DFT results

CdFe2F6 [P42/mnm] by r²SCAN+U => cell volume V 237.6 Å³, number of formula units Z 2